DFT results

B6AsN5 [P31m] | PET-OMAD-S (machine-learned potential) | unit-cell volume 84.26 Å³ | number of atoms in the cell 12
In2GaAlO6 [R3] | MACE-MPA-0 (machine-learned potential) | unit cell volume (hexagonal axes) 334.8 Å³ | number of atoms in the cell 30